Simulation summary

* CdBa₂S₂F₂ (#115): DFT-r2SCAN E_hull 17 meV/atom, cohesive energy Ec 4.54 eV atom⁻¹, theoretical density 4.98 g/cm3
* Al₂Sr₅Sb₆ (#62): r2SCAN+rVV10 E_hull 0.0 meV/atom, cohesive energy Ec 3.60 eV atom⁻¹, theoretical density 4.81 g/cm3, formation enthalpy with spin-orbit coupling -0.990 eV atom⁻¹ [experimental value: density = 4.83 g/cm³ (orthorhombic, X-ray density)]
* Cs3Ru2Cl9 (P63/mmc): r2SCAN+rVV10 E_hull 0.0 meV/atom, cohesive energy Ec 3.54 eV atom⁻¹, theoretical density 3.95 g/cm3
* MgHF3 (P21/m): r2SCAN+rVV10 E_hull 54 meV/atom, cohesive energy Ec 4.30 eV atom⁻¹, theoretical density 2.72 g/cm3
* Sb₄O₅F₂ (#4): r2SCAN+rVV10 E_hull 38 meV/atom, cohesive energy Ec 4.15 eV atom⁻¹, theoretical density 5.20 g/cm3, formation enthalpy with spin-orbit coupling -1.668 eV atom⁻¹
* C₇H₇NO₅U (#2): r2SCAN+rVV10 E_hull 173 meV/atom, cohesive energy Ec 5.40 eV atom⁻¹, theoretical density 3.27 g/cm3, formation enthalpy with spin-orbit coupling -0.861 eV atom⁻¹
* lithium zinc germanate (Li₂ZnGeO₄) (#7): DFT-r2SCAN E_hull 0.0 meV/atom, cohesive energy Ec 4.53 eV atom⁻¹, theoretical density 4.16 g/cm3
* W₃PuK₂O₁₂ (#166): DFT-r2SCAN E_hull 83 meV/atom, cohesive energy Ec 5.99 eV atom⁻¹, theoretical density 6.06 g/cm3, formation enthalpy with spin-orbit coupling -2.496 eV atom⁻¹
* NiFrBr₃ (#194): r2SCAN+U+rVV10 E_hull 0.0 meV/atom, theoretical density 5.61 g/cm3, formation enthalpy with spin-orbit coupling -1.244 eV atom⁻¹
* K₂TeI₄Cl₂ (#12): r2SCAN+rVV10 E_hull 33 meV/atom, cohesive energy Ec 2.48 eV atom⁻¹, theoretical density 3.93 g/cm3, formation enthalpy with spin-orbit coupling -1.046 eV atom⁻¹
* iridium(III) bromide (IrBr₃) (#162): r2SCAN+rVV10 E_hull 10 meV/atom, cohesive energy Ec 3.39 eV atom⁻¹, theoretical density 6.73 g/cm3, formation enthalpy with spin-orbit coupling -0.376 eV atom⁻¹ [experimental value: IrBr3 (C2/m): cohesive energy = 3.06 eV per atom (heats of formation), formation enthalpy = -177.8 kJ/mol (298.15 K); IrBr3 (monoclinic, C2/m): density = 6.82 g/cm³ (298 K)]
* Pb3Te2At2 (C2/m): r2SCAN+rVV10 E_hull 28 meV/atom, theoretical density 7.79 g/cm3, formation enthalpy with spin-orbit coupling -0.380 eV atom⁻¹
* AgLi₂Sb (#216): DFT-r2SCAN E_hull 0.0 meV/atom, cohesive energy Ec 2.65 eV atom⁻¹, theoretical density 5.59 g/cm3, formation enthalpy with spin-orbit coupling -0.504 eV atom⁻¹
* C₁₂H₁₀O₄S₂ (#2): r2SCAN+rVV10 E_hull 221 meV/atom, cohesive energy Ec 5.02 eV atom⁻¹, theoretical density 1.66 g/cm3
* C₂₀H₁₄Co (#2): r2SCAN+rVV10 E_hull 202 meV/atom, cohesive energy Ec 5.41 eV atom⁻¹, theoretical density 1.63 g/cm3
* Mn₂PrO₅ (#55): r2SCAN+U (remark: 4f levels left out) E_hull 0.0 meV/atom, theoretical density 5.81 g/cm3, net non-4f magnetic moment 0.00 μB per formula unit [experimental value: density = 5.9 g/cm³ (X-ray)]
* C₂₈H₄₀N₂ (#2): r2SCAN+rVV10 E_hull 99 meV/atom, cohesive energy Ec 4.65 eV atom⁻¹, theoretical density 1.14 g/cm3
* Cr₁₁K₃S₁₈ (#12): DFT-r2SCAN E_hull 0.0 meV/atom, cohesive energy Ec 4.11 eV atom⁻¹, theoretical density 3.48 g/cm3
* Zn3(BO3)2 (C2/c): DFT-r2SCAN E_hull 28 meV/atom, cohesive energy Ec 5.15 eV atom⁻¹, theoretical density 4.25 g/cm3
* InPdLa₂O₆ (#14): DFT-r2SCAN E_hull 61 meV/atom, cohesive energy Ec 5.57 eV atom⁻¹, theoretical density 7.23 g/cm3
* AgSCN (C2/c): DFT-r2SCAN E_hull 268 meV/atom, cohesive energy Ec 4.34 eV atom⁻¹, theoretical density 3.85 g/cm3 [experimental value: density = 3.746 g/cm³]
* Na2Ca3Ta2O9 (R32): DFT-r2SCAN E_hull 98 meV/atom, cohesive energy Ec 6.09 eV atom⁻¹, theoretical density 4.98 g/cm3, formation enthalpy with spin-orbit coupling -2.966 eV atom⁻¹
* CuCsH₂F₈ (#12): DFT-r2SCAN E_hull 56 meV/atom, cohesive energy Ec 2.98 eV atom⁻¹, theoretical density 3.16 g/cm3
* MnTmCsCl₆ (#149): r2SCAN+U+rVV10 (remark: 4f levels left out) E_hull 32 meV/atom, theoretical density 3.20 g/cm3, net non-4f magnetic moment 5 μB per formula unit